ordered Zr0.75Hf0.25O2 [Pmm2] / rev-vdW-DF2 (remark: doubtful) / directionally averaged hole effective mass (harmonic mean): 1.673 m₀
BaCdO2 [P3_121] / PBEsol (remark: doubtful) / directionally averaged hole effective mass (harmonic mean): 5.318 m₀
K7AgO4 [Imm2] / LDA (remark: doubtful) / directionally averaged hole effective mass (harmonic mean): 3.772 m₀
Cs2CaCdBr6 [Fm-3m] / mBEEF (remark: doubtful) / directionally averaged hole effective mass (harmonic mean): 1.531 m₀